DFT results

According to HSE06, Sr2I3Br (C2/m) has a theoretical minimum vertical gap between the valence and conduction bands of 4.86 eV, a theoretical electronic band gap E_g with SOC included of 4.56 eV and a theoretical SOC-corrected minimum direct gap of 4.58 eV.
At the r2SCAN level, Li3BS3 (Pnma) shows a wavenumber of the most intense infrared band of 822 cm^-1, an intensity of the strongest IR band of 612 km/mol, a ΣI_IR of 3170 km/mol and a largest ω_LO among the polar modes of 864 cm^-1.
At the r2SCAN level, the (111) surface of Nb2WB2 (niobium tungsten boride) (P4/mbm) shows a surface energy γ of 3.54 J/m2.
At the r2SCAN+U+rVV10 level, RbSrTiCl6 (rubidium strontium titanium chloride) (Cc) shows a m*_DOS (electrons) of 10 m_0, a N_c at 300 K of 7.9e+20 cm^-3, a ΔE to next CB (same spin) of 0.00 eV, an energy of the opposite-spin conduction band minimum above the CBM of 0.63 eV, a m_h of 13 m_0 and a hole DOS effective mass of 5.1 m_0.
At the r2SCAN+rVV10 level, TiMo4SSe9 (P3m1) shows a volume of 20.5 Å3/atom.
At the LDA level, U3RuRh2Sn3 (P-6) (remark: doubtful: it includes the strain energy of another functional's geometry) shows an enthalpy of mixing ΔH_mix from the P31m end members URuSn and URhSn of -9.834 meV per atom.
At the r2SCAN+rVV10 level, Ca3Bi2Te6 (calcium bismuth telluride) (R-3m) shows an E above hull of 15 meV per atom, a cohesive energy of 3.59 eV per atom, a mass density of 5.88 g/cm3 and a spin-orbit-corrected formation energy per atom of -1.114 eV per atom.
According to PBEsol, In3B2NP4 (R3m) has a DOS near E_F (about ±0.2 eV) of 0.133 states/eV per atom.
According to r2SCAN+rVV10, Y4MgS2 (yttrium magnesium sulfide) (Cmcm) has a compression modulus of 66 GPa.
According to r2SCAN+U, LiCo2O4 (lithium cobalt oxide) (P2/m) (at 300 K) has a frequency ω at which the normalized cumulative κ_L of 100 nm grains reaches 50% of 191 cm^-1 and a frequency ω at which the normalized cumulative κ_L of 100 nm grains reaches 90% of 381 cm^-1.
According to PBEsol, KLiO (I4/mmm) has a lowest zone-center optical phonon frequency (negative if imaginary) of 64.12 cm^-1, an average high-frequency dielectric constant of 2.866 and a mean long-wavelength refractive index of 1.693.
According to r2SCAN, the Pt-Hg compound PtHg4 (Im-3m) has a rigidity modulus of 35.3 GPa, a Young's modulus of 91.8 GPa, a transverse contraction ratio of 0.30, a mass density of 13.4 g/cm3, a bulk modulus of elasticity of 76.4 GPa and a universal anisotropy of 1.2.
According to r2SCAN, the La-Nb-Co compound LaNb2Co9 (R-3m) has a V_zz at the La nucleus of 0.58 ×10²¹ V/m², an EFG asymmetry parameter η at the La site of 0.00, an absolute value of the nuclear quadrupole coupling constant of lanthanum of 2.87 MHz, a highest pure quadrupole resonance frequency of lanthanum of 0.616 MHz, a V_zz at the Nb nucleus of 6.64 ×10²¹ V/m² and an EFG asymmetry parameter η at the Nb site of 0.00.
According to r2SCAN+rVV10, 151Eu Mössbauer spectroscopy of CaEuI4 (calcium europium iodide) (P2/m) has a δ(Eu) relative to EuF3 of -13.2 mm/s, a nuclear quadrupole coupling constant of europium of 2.57 mm/s, a V_zz at the Eu nucleus of 2.04 ×10²¹ V/m² and an EFG asymmetry parameter η at the Eu site of 0.72.
At the r2SCAN level, the Sc-Hf-Nb compound ScHfNb (P4/nmm) shows a V_zz at the Hf nucleus of 0.95 ×10²¹ V/m², an EFG asymmetry parameter η at the Hf site of 0.00, an absolute value of the nuclear quadrupole coupling constant of hafnium of 77.4 MHz, a highest pure quadrupole resonance frequency of hafnium of 16.6 MHz and a V_zz at the Nb nucleus of 4.80 ×10²¹ V/m².
According to r2SCAN, the La-Ag compound La3Ag11 (Immm) has a CIELAB lightness of 83, a CIELAB red-green coordinate a* of -2, a b* (CIELAB color) of 10 and a CIELAB chroma C* of 10.